Q: What does HSE06 give for MgIn2SnAs4 [Fmm2, No. 42]?
A: The cell volume V (Z = 4) is 895.7 Å³.

Task: estimate the r2SCAN result for LaNiSi [I41md, No. 109].
Answer: cell volume V (12 atoms) 244.8 Å³